{"compound": "γ-Ge3N4", "space_group": "Fd-3m", "system": "S substitutional on N, at the chemical potentials of the host's decomposition phases", "method": "r²SCAN with HSE06 band edges", "remark": "further charges may be stable", "formation energy with Fermi level in mid gap [eV]": 2.72}
{"compound": "Mg5ZnO6", "space_group": "C2/m", "system": "N substitutional on O, Wyckoff position 4i (0.25, 0, 0.75), at the chemical potential limit that most favours the defect", "method": "r²SCAN with HSE06 band edges", "formation energy with Fermi level in mid gap [eV]": 2.79}